SnTe2 (space group P6_3mc), -3% (0001) biaxial strain by LDA (remark: doubtful: it relaxed to a cell whose proportions differ from the given one's by over 8%) => volume 28.6 Å³/atom
Al2NiRu (space group P4/mmm) by r²SCAN => interband ε2 (3 eV) 9.3, interband ε2 (5 eV) 6.9
F6MgSrZn (space group P-31c), V_Sr defect by r2SCAN with HSE06 band edges (remark: further charges may be stable) => unpaired electrons (charge -1) 1, unpaired electrons (charge -2) 0.00
Sc2Ni8AlIn (space group Immm) by WC (remark: doubtful: it includes the strain energy of another functional's geometry) => energy of mixing from ScNi4Al and ScNi4In in the Cmmm structure 1.080 meV/atom
C12H8Cl4N2 (space group C2/c) by HSE06 => calculated least direct gap 3.79 eV, calculated band gap with spin-orbit coupling 3.70 eV
AgSScSe2Sr (space group Cmcm) by r²SCAN => elastic constant (C44) 21.5 GPa, elastic constant (C55) 28.8 GPa, elastic constant (C66) 35.1 GPa
Ti2MnRu (space group Fm-3m) by r²SCAN => volume 14.0 Å³/atom
Mg6NPSb2 (space group Fm-3m) by SevenNet-l3i5 (machine-learned potential) => lowest optical phonon at the zone centre (negative if imaginary) -67.43 cm⁻¹
S2Sn (space group Fd-3m), S_i defect by r2SCAN with HSE06 band edges (remark: further charges may be stable) => emission width at 300 K (electron capture at charge +1) 0.38 eV
Ba2O5Sc2 (space group Ima2) by DD-r2SCANH with spin-orbit coupling => excess of the least direct gap over the band gap by DD-r2SCANH 0.00 eV
ordered Ba2.25Ca0.75MoN4 (space group P2_1) by r²SCAN => mean Bader basin volume (Ba) 26.3 Å³, mean Bader basin volume (Ca) 13.5 Å³, mean Bader basin volume (Mo) 11.8 Å³, mean Bader basin volume (N) 19.3 Å³
Zr2Pt4S6AsSe5 (space group P3m1), middle pair by r2SCAN+D3(BJ) => density of states within about 0.4 eV of the Fermi level 0.210 states/eV per atom
Ag3CaZn (space group I4mm) by r²SCAN => unscreened plasma energy of free electrons 6.00 eV, least unscreened plasma energy over polarisations 5.82 eV, lowest plasmon 7.98 eV, plasmonic quality −ε1/ε2 at 633 nm 1.8, sunlight absorbed by an opaque piece 19 %, daylight through a 10 nm film 41 %
MgMnS4Zr (space group Imma) by r2SCAN shifted to the HSE06 gap => refractive index at 589 nm (along a) 2.82, refractive index at 589 nm (along b) 2.96, refractive index at 589 nm (along c) 3.28
CuIr3Sn4Sr2 (space group P-4m2) by r²SCAN => energy of formation -0.46 eV/atom
Ba24HgHf5O36 (space group P-3) by r2SCAN0 => calculated band gap 2.86 eV